Compound  Symmetry  Case  Method  Remark  Result
BiSeO3Cl  No. 19  conduction electrons  r2SCAN+SOC  -  S (600 K, doping 1e+18 cm⁻³) -734 μV K⁻¹; S (600 K, doping 1e+19 cm⁻³) -536 μV K⁻¹; S (600 K, doping 1e+20 cm⁻³) -339 μV K⁻¹; S (600 K, doping 1e+21 cm⁻³) -151 μV K⁻¹
MgAg2SiS4  No. 121  p-type carriers  HSE06+SOC  -  S (600 K, doping 1e+18 cm⁻³) 709 μV K⁻¹; S (600 K, doping 1e+19 cm⁻³) 511 μV K⁻¹; S (600 K, doping 1e+20 cm⁻³) 316 μV K⁻¹; S (600 K, doping 1e+21 cm⁻³) 147 μV K⁻¹
alpha-AgSbS2  C2/c  holes  HSE06+SOC  -  S (600 K, doping 1e+18 cm⁻³) 743 μV K⁻¹; S (600 K, doping 1e+19 cm⁻³) 545 μV K⁻¹; S (600 K, doping 1e+20 cm⁻³) 348 μV K⁻¹; S (600 K, doping 1e+21 cm⁻³) 155 μV K⁻¹
pyrite-type Bi2Pt  -  conduction electrons  r2SCAN+SOC  The undoped crystal's own electrons and holes change the coefficient by 10 μV/K or more up to 10²¹ per cm³ at 300 K, up to 10²¹ at 600 K and up to 10²¹ at 900 K, and the second set's often at heavier doping and lower temperature too. Those values, of which some even have their sign reversed, hang on the overlap, and on giving electrons and holes the same relaxation time. HSE06 gives these bands no gap  S (600 K, doping 1e+18 cm⁻³) 12 μV K⁻¹; S (600 K, doping 1e+19 cm⁻³) 11 μV K⁻¹; S (600 K, doping 1e+20 cm⁻³) 8 μV K⁻¹; S (600 K, doping 1e+21 cm⁻³) -28 μV K⁻¹
AlCuTeS  No. 24  p-type carriers  r2SCAN+SOC  The undoped crystal's own electrons and holes change the coefficient by 10 μV/K or more up to 10¹⁸ per cm³ at 900 K, and the second set's often at heavier doping and lower temperature too. Those values hang on the gap, and on giving electrons and holes the same relaxation time. r2SCAN usually makes a gap too narrow. HSE06 gives these bands a gap of 1.65 eV  S (600 K, doping 1e+18 cm⁻³) 713 μV K⁻¹; S (600 K, doping 1e+19 cm⁻³) 516 μV K⁻¹; S (600 K, doping 1e+20 cm⁻³) 331 μV K⁻¹; S (600 K, doping 1e+21 cm⁻³) 167 μV K⁻¹
Cu2InAlSe2S2  P1  electrons  HSE06+SOC  -  S (600 K, doping 1e+18 cm⁻³) -366 μV K⁻¹; S (600 K, doping 1e+19 cm⁻³) -180 μV K⁻¹; S (600 K, doping 1e+20 cm⁻³) -59 μV K⁻¹
Ba2SeO5  No. 107  conduction electrons  r2SCAN+SOC  -  S (600 K, doping 1e+18 cm⁻³) -534 μV K⁻¹; S (600 K, doping 1e+19 cm⁻³) -337 μV K⁻¹; S (600 K, doping 1e+20 cm⁻³) -156 μV K⁻¹; S (600 K, doping 1e+21 cm⁻³) -47 μV K⁻¹
tetragonal LaOF  -  conduction electrons  HSE06+SOC  -  S (600 K, doping 1e+18 cm⁻³) -830 μV K⁻¹; S (600 K, doping 1e+19 cm⁻³) -632 μV K⁻¹; S (600 K, doping 1e+20 cm⁻³) -434 μV K⁻¹; S (600 K, doping 1e+21 cm⁻³) -235 μV K⁻¹
K2Se3  Cmc21  holes  r2SCAN+SOC  The undoped crystal's own electrons and holes change the coefficient by 10 μV/K or more up to 10¹⁹ per cm³ at 900 K, and the second set's often at heavier doping and lower temperature too. Those values, of which some even have their sign reversed, hang on the gap, and on giving electrons and holes the same relaxation time. r2SCAN usually makes a gap too narrow. HSE06 gives these bands a gap of 1.49 eV  S (600 K, doping 1e+18 cm⁻³) 711 μV K⁻¹; S (600 K, doping 1e+19 cm⁻³) 518 μV K⁻¹; S (600 K, doping 1e+20 cm⁻³) 321 μV K⁻¹; S (600 K, doping 1e+21 cm⁻³) 132 μV K⁻¹
Ti2Ca3O7  No. 139  conduction electrons  r2SCAN+SOC  -  S (600 K, doping 1e+18 cm⁻³) -604 μV K⁻¹; S (600 K, doping 1e+19 cm⁻³) -407 μV K⁻¹; S (600 K, doping 1e+20 cm⁻³) -215 μV K⁻¹; S (600 K, doping 1e+21 cm⁻³) -55 μV K⁻¹
MgKBO3  No. 198  p-type carriers  r2SCAN+SOC  The holes are so heavy that they may hop rather than move in bands, which the calculation assumes  S (600 K, doping 1e+18 cm⁻³) 816 μV K⁻¹; S (600 K, doping 1e+19 cm⁻³) 617 μV K⁻¹; S (600 K, doping 1e+20 cm⁻³) 418 μV K⁻¹; S (600 K, doping 1e+21 cm⁻³) 216 μV K⁻¹
ZnSiP  No. 12  conduction electrons  HSE06+SOC  -  S (600 K, doping 1e+18 cm⁻³) -280 μV K⁻¹; S (600 K, doping 1e+19 cm⁻³) -267 μV K⁻¹; S (600 K, doping 1e+20 cm⁻³) -123 μV K⁻¹; S (600 K, doping 1e+21 cm⁻³) -80 μV K⁻¹
Ag5SbS4  No. 36  conduction electrons  r2SCAN+SOC  The undoped crystal's own electrons and holes change the coefficient by 10 μV/K or more up to 10¹⁸ per cm³ at 900 K, and the second set's often at heavier doping and lower temperature too. Those values hang on the gap, and on giving electrons and holes the same relaxation time. r2SCAN usually makes a gap too narrow. HSE06 gives these bands a gap of 1.54 eV  S (600 K, doping 1e+18 cm⁻³) -448 μV K⁻¹; S (600 K, doping 1e+19 cm⁻³) -261 μV K⁻¹; S (600 K, doping 1e+20 cm⁻³) -129 μV K⁻¹; S (600 K, doping 1e+21 cm⁻³) -56 μV K⁻¹
alpha-BiB3O6  No. 5  conduction electrons  r2SCAN+SOC  -  S (600 K, doping 1e+18 cm⁻³) -649 μV K⁻¹; S (600 K, doping 1e+19 cm⁻³) -451 μV K⁻¹; S (600 K, doping 1e+20 cm⁻³) -259 μV K⁻¹; S (600 K, doping 1e+21 cm⁻³) -110 μV K⁻¹
MoZnO4  No. 13  conduction electrons  HSE06+SOC  -  S (600 K, doping 1e+18 cm⁻³) -621 μV K⁻¹; S (600 K, doping 1e+19 cm⁻³) -424 μV K⁻¹; S (600 K, doping 1e+20 cm⁻³) -234 μV K⁻¹; S (600 K, doping 1e+21 cm⁻³) -88 μV K⁻¹
W2CuNdO8  No. 2  p-type carriers  r2SCAN+SOC  The undoped crystal's own electrons and holes change the coefficient by 10 μV/K or more up to 10¹⁸ per cm³ at 900 K, and the second set's often at heavier doping and lower temperature too. Those values hang on the gap, and on giving electrons and holes the same relaxation time. r2SCAN usually makes a gap too narrow. In the DFT code and without spin-orbit coupling, HSE06 gives these bands a gap of 2.52 eV  S (600 K, doping 1e+18 cm⁻³) 753 μV K⁻¹; S (600 K, doping 1e+19 cm⁻³) 555 μV K⁻¹; S (600 K, doping 1e+20 cm⁻³) 357 μV K⁻¹; S (600 K, doping 1e+21 cm⁻³) 163 μV K⁻¹
Ag2BaGeSeS3  No. 1  conduction electrons  HSE06+SOC  -  S (600 K, doping 1e+18 cm⁻³) -478 μV K⁻¹; S (600 K, doping 1e+19 cm⁻³) -288 μV K⁻¹; S (600 K, doping 1e+20 cm⁻³) -132 μV K⁻¹
Hg(NO3)(OH)  P21/c  holes  r2SCAN+SOC  The holes are so heavy that they may hop rather than move in bands, which the calculation assumes  S (600 K, doping 1e+18 cm⁻³) 836 μV K⁻¹; S (600 K, doping 1e+19 cm⁻³) 638 μV K⁻¹; S (600 K, doping 1e+20 cm⁻³) 439 μV K⁻¹; S (600 K, doping 1e+21 cm⁻³) 243 μV K⁻¹
Rb2TeSe4  C2/m  holes  r2SCAN+SOC  The undoped crystal's own electrons and holes change the coefficient by 10 μV/K or more up to 10¹⁸ per cm³ at 900 K, and the second set's often at heavier doping and lower temperature too. Those values hang on the gap, and on giving electrons and holes the same relaxation time. r2SCAN usually makes a gap too narrow. HSE06 gives these bands a gap of 1.62 eV  S (600 K, doping 1e+18 cm⁻³) 700 μV K⁻¹; S (600 K, doping 1e+19 cm⁻³) 502 μV K⁻¹; S (600 K, doping 1e+20 cm⁻³) 308 μV K⁻¹; S (600 K, doping 1e+21 cm⁻³) 130 μV K⁻¹
IrDySi3  No. 107  conduction electrons  HSE06  -  S (600 K, doping 1e+18 cm⁻³) 4 μV K⁻¹; S (600 K, doping 1e+19 cm⁻³) 4 μV K⁻¹; S (600 K, doping 1e+20 cm⁻³) 4 μV K⁻¹; S (600 K, doping 1e+21 cm⁻³) 4 μV K⁻¹
InCuY2S4  No. 63  p-type carriers  r2SCAN+SOC  The undoped crystal's own electrons and holes change the coefficient by 10 μV/K or more up to 10¹⁸ per cm³ at 900 K, and the second set's often at heavier doping and lower temperature too. Those values hang on the gap, and on giving electrons and holes the same relaxation time. r2SCAN usually makes a gap too narrow. HSE06 gives these bands a gap of 1.35 eV  S (600 K, doping 1e+18 cm⁻³) 555 μV K⁻¹; S (600 K, doping 1e+19 cm⁻³) 360 μV K⁻¹; S (600 K, doping 1e+20 cm⁻³) 181 μV K⁻¹; S (600 K, doping 1e+21 cm⁻³) 80 μV K⁻¹
ordered Mg0.5Cd0.5S  No. 115  conduction electrons  r2SCAN+SOC  -  S (600 K, doping 1e+18 cm⁻³) -399 μV K⁻¹; S (600 K, doping 1e+19 cm⁻³) -209 μV K⁻¹; S (600 K, doping 1e+20 cm⁻³) -69 μV K⁻¹
ordered GeTe0.8S0.2  No. 44  p-type carriers  r2SCAN+SOC  The undoped crystal's own electrons and holes change the coefficient by 10 μV/K or more up to 10¹⁹ per cm³ at 600 K and up to 10¹⁹ at 900 K, and the second set's often at heavier doping and lower temperature too. Those values hang on the gap, and on giving electrons and holes the same relaxation time. r2SCAN usually makes a gap too narrow. HSE06 gives these bands a gap of 0.47 eV  S (600 K, doping 1e+18 cm⁻³) 212 μV K⁻¹; S (600 K, doping 1e+19 cm⁻³) 279 μV K⁻¹; S (600 K, doping 1e+20 cm⁻³) 164 μV K⁻¹; S (600 K, doping 1e+21 cm⁻³) 71 μV K⁻¹
Cu2Sr2S3  No. 12  p-type carriers  HSE06+SOC  -  S (600 K, doping 1e+18 cm⁻³) 663 μV K⁻¹; S (600 K, doping 1e+19 cm⁻³) 466 μV K⁻¹; S (600 K, doping 1e+20 cm⁻³) 282 μV K⁻¹; S (600 K, doping 1e+21 cm⁻³) 131 μV K⁻¹